Computed values

InYF6 in Amm2, orthorhombic, (111) surface, against: GaAs
functional: band alignment (HSE06, as a correction to r2SCAN+rVV10)
HSE06 conduction band offset relative to GaAs for the most stable surface: -0.86 eV
VBO for holes coming from GaAs (HSE06, most stable face): 5.85 eV
lower of the HSE06 electron and hole injection barriers from GaAs: -0.86 eV